Computed values

formula	space group	case	method	remark	result
chalcopyrite MgSnP$_2$	-	antisite Sn on the Mg sublattice (Sn$_\text{Mg}$)	r2SCAN with HSE06 band edges	-	number of unpaired spins in charge state +2 0.00; number of unpaired spins in charge state +1 1; number of unpaired spins in charge state 0 0.00
Ba2TiSi2O8	P4bm	Al on Si's site	r2SCAN with HSE06 band edges	-	number of unpaired spins in charge state +1 0.00; number of unpaired spins in charge state 0 1; number of unpaired spins in charge state -1 0.00
monoclinic Zn$_3$Se$_2$S	Cc, monoclinic	Cr dopant on a Zn site (Cr$_\text{Zn}$), site 4a at 0.02 0.42 0.01	r2SCAN with HSE06 band edges	-	number of unpaired spins in charge state +2 2; number of unpaired spins in charge state +1 3; number of unpaired spins in charge state 0 4; number of unpaired spins in charge state -1 5
Na8Ga2O7	P21/c	interstitial O	r2SCAN with HSE06 band edges	-	number of unpaired spins in charge state +1 1; number of unpaired spins in charge state 0 0.00; number of unpaired spins in charge state -1 1; number of unpaired spins in charge state -2 0.00
β-Ca$_2$SiO$_4$	-	N dopant on an O site (N$_\text{O}$), site 4e at 0.33 0.75 0.31	r2SCAN with HSE06 band edges	-	number of unpaired spins in charge state +2 1; number of unpaired spins in charge state +1 0.00; number of unpaired spins in charge state 0 1; number of unpaired spins in charge state -1 0.00
KPO3	P21/c	N on O's site, site 4e at 0.16 0.04 0.14	r2SCAN with HSE06 band edges	-	number of unpaired spins in charge state +1 0.00; number of unpaired spins in charge state 0 1; number of unpaired spins in charge state -1 0.00
orthorhombic LaV$_2$O$_6$(IO$_3$)	Pbcm, orthorhombic	Si dopant on a vanadium site (Si$_\text{V}$), site 4c at 0.47 0.25 0	r2SCAN with HSE06 band edges	further charges may be stable	number of unpaired spins in charge state 0 1; number of unpaired spins in charge state -1 0.00
Cu10Te4S13	Cm	Te on Cu's site, site 2a at 0 0 0	r2SCAN with HSE06 band edges	-	number of unpaired spins in charge state +1 0.00; number of unpaired spins in charge state 0 1; number of unpaired spins in charge state -1 0.00
orthorhombic Bi3B5O12	Pnma	cerium replacing bismuth, site 8d at 0.01 0.51 0.6	r2SCAN+rVV10 with HSE06 band edges	-	number of unpaired spins in charge state +1 0.00; number of unpaired spins in charge state 0 1; number of unpaired spins in charge state -1 2
hexagonal MgNH	P6/m, hexagonal	Si dopant on a N site (Si$_\text{N}$), site 6k at 0.08 0.35 0.5	r2SCAN with HSE06 band edges	further charges may be stable	number of unpaired spins in charge state +3 0.00; number of unpaired spins in charge state +1 0.00; number of unpaired spins in charge state 0 1; number of unpaired spins in charge state -1 0.00
CaZrV2O8	I-4m2	Ca on Zr's site	r2SCAN with HSE06 band edges	further charges may be stable	number of unpaired spins in charge state -1 1; number of unpaired spins in charge state -2 0.00
monoclinic Sr$_2$Ge$_3$O$_8$	C2/m, monoclinic	interstitial Sr (Sr$_\text{i}$)	r2SCAN with HSE06 band edges	further charges may be stable	number of unpaired spins in charge state +2 0.00; number of unpaired spins in charge state +1 1